| Formula | Space group | Case | Functional | Result |
|---|---|---|---|---|
| Mn2Pt9In | P4/mmm | - | r2SCAN | compression modulus 223 GPa |
| Ho2RuB6 | Pbam | V(Ho)^{0}, 4g site at (0.06, 0.13, 0), under Ho-rich conditions | r2SCAN | formation enthalpy 4.49 eV |